| formula | symmetry | functional | result |
|---|---|---|---|
| Hf2SnSiO8 | I-4m2 | r2SCAN | conventional cell volume 284.5 Å³; number of formula units Z 2 |
| DyTmCu2O4 | P-3m1, trigonal | r2SCAN | conventional cell volume 119.3 Å³; number of atoms in the cell 8 |
| SrCu2Ag3 | R3m, rhombohedral | r2SCAN | conventional cell volume (hexagonal axes) 344.6 Å³; number of formula units Z 3; volume per atom 19.15 Å³ |
| BiYO3 | P3m1, trigonal | PBE | conventional cell volume (Z = 1) 74.32 Å³; volume per atom 14.86 Å³ |
| Y4HfN5 | R-3m, rhombohedral | r2SCAN | conventional cell volume (hexagonal axes, 30 atoms) 417.0 Å³ |
| ZnTiCO | R3m, rhombohedral | PET-OMat-S (machine-learned potential) | conventional cell volume (hexagonal axes) 152.9 Å³; number of formula units Z 3 |
| AuCrTeSe | R3m, rhombohedral | r2SCAN+rVV10 | conventional cell volume (hexagonal axes, Z = 3) 297.6 Å³; volume per atom 24.80 Å³ |
| WAs2 | C2/m | PET-OMAD-S (machine-learned potential) | conventional cell volume (12 atoms) 200.9 Å³ |
| TaCoCuAl | P4mm, tetragonal | PBE | conventional cell volume (Z = 1) 54.00 Å³; volume per atom 13.50 Å³ |
| Mn2Fe3Al | P4/mmm, tetragonal | PET-OMat-S (machine-learned potential) | conventional cell volume (6 atoms) 67.70 Å³; volume per atom 11.28 Å³ |
| Ag5Pd | R32, rhombohedral | PET-MAD-S 1.6 (machine-learned potential) | conventional cell volume (hexagonal axes, Z = 3) 306.3 Å³ |
| RbLa2TlSe4 | P-6m2, hexagonal | r2SCAN | conventional cell volume 266.7 Å³; number of formula units Z 1 |
| ordered K0.125Na0.875CO2 | P1, triclinic | r2SCAN+rVV10 | conventional cell volume (32 atoms) 377.3 Å³ |
| BaIrF6 | R-3m, rhombohedral | PBEsol | conventional cell volume (hexagonal axes) 347.5 Å³; number of formula units Z 3; volume per atom 14.48 Å³ |
| HfSbTe4 | C2/m, monoclinic | rev-vdW-DF2 | conventional cell volume 377.2 Å³; number of atoms in the cell 12 |
| Na3GdI3Br3 | R3, rhombohedral | r2SCAN+rVV10 | conventional cell volume (hexagonal axes, 30 atoms) 1022 Å³; volume per atom 34.06 Å³ |